At the r2SCAN level, YbHCl (P4/nmm) shows a conventional cell volume (6 atoms) of 96.96 Å³ and a volume per atom of 16.16 Å³.